Computed values

r2SCAN predicts that pyrite-type SiN₂ has a volume of the conventional unit cell of 87.24 Å³, a number of formula units Z of 4 and a volume per atom of 7.270 Å³.